DFT results

* MnIr2 (Pnma): r2SCAN volume of the conventional unit cell (Z = 4) 166.2 Å³
* CsPa3O8 (R-3m): r2SCAN+rVV10 volume of the conventional unit cell (hexagonal axes) 559.1 Å³, number of atoms in the cell 36
* cubic indium monobromide (Pm-3m): LDA volume of the conventional unit cell 55.55 Å³, number of formula units Z 1, volume per atom 27.78 Å³
* orthorhombic Hf2SnO6 (C222): MACE-MPA-0 (machine-learned potential) volume of the conventional unit cell 444.3 Å³, number of formula units Z 2, volume per atom 24.69 Å³